Sr2Cu3ZnGe4 (P-4m2) by r2SCAN => permittivity at 633 nm (ε1) -4.7, permittivity at 633 nm (ε2) 6.9
tetragonal MnRb₃F₅ (I4/mcm, no. 140), neutral F vacancy, F-rich growth conditions, 16l position at fractional coordinates 0.15, 0.65, 0.35 by r2SCAN+U => formation energy 5.6 eV
orthorhombic ordered GaP₀.₂₅As₀.₇₅ (Pmm2, no. 25) by HSE06 => volume 22 Å³ per atom
hexagonal Ag₆AuPd (P-6m2, no. 187), neutral Ag vacancy (site 2 of 2), 24-atom simulation cell by r2SCAN => density of states within about 0.4 eV of the Fermi level 0.278 states/eV per atom